1. Ba$_{5}$Se$_{4}$Te [I4/m]: PET-OMAD-S+D3(BJ) (machine-learned potential) unit cell volume 702.7 Å³, number of formula units Z 2
2. NiV [Pm$\bar{3}$m]: PET-OMat-S (machine-learned potential) unit cell volume 24.66 Å³, number of atoms in the cell 2
3. CdHgTe2 [P3m1]: PBEsol unit cell volume 138.4 Å³, number of atoms in the cell 4, volume per atom 34.60 Å³
4. Co$_{3}$Pd [P6$_{3}$/mmc]: PBEsol unit cell volume (8 atoms) 92.66 Å³, volume per atom 11.58 Å³
5. La4Ni3O10 [I4/mmm]: SevenNet-l3i5 (machine-learned potential) unit cell volume 421.1 Å³, number of atoms in the cell 34
6. CaPd$_{3}$Ge [Imma]: PET-OMat-S (machine-learned potential) unit cell volume 376.9 Å³, number of formula units Z 4
7. Cs2MgGeCl6 [Fm-3m]: HSE06 unit cell volume 1131 Å³, number of formula units Z 4
8. ZnGa$_{2}$Te$_{2}$Se$_{2}$ [C2]: PBEsol+U+D3(BJ)-ATM unit cell volume (14 atoms) 359.1 Å³
9. AgFeOF2 [Ima2]: r2SCAN+U unit cell volume (20 atoms) 241.8 Å³
10. Na$_{2}$W$_{2}$O$_{7}$ [C2]: r2SCANh unit cell volume 310.4 Å³, number of atoms in the cell 22
11. KNiCu$_{5}$AlAs$_{2}$ [R3m]: r²SCAN unit cell volume (hexagonal axes, Z = 3) 476.7 Å³, volume per atom 15.89 Å³
12. FeBeSi [I4mm]: r²SCAN unit cell volume (Z = 2) 57.18 Å³, volume per atom 9.530 Å³
13. YZrCu [P4/nmm]: r²SCAN unit cell volume (6 atoms) 135.7 Å³
14. Ba$_{2}$Sc$_{2}$Cu$_{2}$Te$_{3}$Se$_{3}$ [Cm]: MACE-MPA-0 (machine-learned potential) unit cell volume 662.5 Å³, number of atoms in the cell 24
15. SrRh [Pnma]: r²SCAN unit cell volume (Z = 4) 219.3 Å³
16. At$_{4}$Cl [P1]: r2SCAN+rVV10 unit cell volume (Z = 2) 489.9 Å³, volume per atom 48.99 Å³
17. Na$_{3}$InP$_{2}$ [Ibam]: r2SCAN+D4+SOC unit cell volume (24 atoms) 581.3 Å³
18. Sr$_{2}$Ga$_{2}$Al [C2/m]: r²SCAN unit cell volume (20 atoms) 536.2 Å³
19. ilmenite-type KSbO$_{3}$: PBE unit cell volume (hexagonal axes, 30 atoms) 484.0 Å³
20. VTcGa [I4mm]: r²SCAN unit cell volume (6 atoms) 83.76 Å³
21. CdZn$_{2}$S$_{3}$ [Cc]: PET-OMat-S (machine-learned potential) unit cell volume (24 atoms) 528.2 Å³, volume per atom 22.01 Å³
22. TaMoW2 [P4/mmm]: r²SCAN unit cell volume (4 atoms) 65.03 Å³
23. NaTl-type LiZn [Fd-3m]: PW91 unit cell volume (16 atoms) 234.0 Å³
24. TiCo [R$\bar{3}$m]: MEAM (force field) (remark: doubtful: it relaxed to a cell whose proportions differ from the given one's by over 8%) unit cell volume (hexagonal axes) 79.58 Å³, number of formula units Z 3